First-principles data

Calculations on BaLaFeO4 (I4mm) with r²SCAN yield a cell volume V (Z = 2) of 206.1 Å³.

Calculations on Ca3MgAl8 (R3m) with r²SCAN yield a cell volume V (hexagonal axes) of 739.1 Å³ and a number of formula units Z of 3.

Calculations on MnFe2Co2Ni7 (Amm2) with MEAM (force field) yield a cell volume V (Z = 2) of 270.5 Å³.

Calculations on ZnIn4As4S (R3m) with LDA yield a cell volume V (hexagonal axes, 30 atoms) of 779.9 Å³ and a volume per atom of 26.00 Å³.

With LDA, we obtain for ordered Cd0.75Mg0.25S0.25Te0.75 (P3m1) a cell volume V of 245.2 Å³, a number of atoms in the cell of 8 and a volume per atom of 30.65 Å³.

Calculations on Ag3SnGe3SiP6 (Cm) with r2SCAN+rVV10 yield a cell volume V of 1111 Å³, a number of formula units Z of 4 and a volume per atom of 19.84 Å³.

With BLYP, we obtain for covellite CuS a cell volume V of 222.0 Å³ and a number of formula units Z of 6.

With r²SCAN, we obtain for LiCo2Rh (Pm) a cell volume V (40 atoms) of 475.6 Å³.

With r²SCAN, we obtain for Cd2Cr4SeS7 (R3m) a cell volume V (hexagonal axes) of 830.8 Å³ and a number of formula units Z of 3.

Calculations on Hf2MnIr (Fm-3m) with PET-OMat-S (machine-learned potential) yield a cell volume V of 266.1 Å³ and a number of atoms in the cell of 16.

With r²SCAN, we obtain for BaAu2As2 (C2/m) a cell volume V (10 atoms) of 234.0 Å³.

With HSE06, we obtain for Ge5S6 (F-43m) a cell volume V of 1207 Å³ and a number of formula units Z of 4.